ZnSiN2 (space group P3m1) by HSE06 -> computed VBM–CBM gap 2.0 eV
AuScO2 (space group R-3m) by HSE06 -> computed VBM–CBM gap 2.9 eV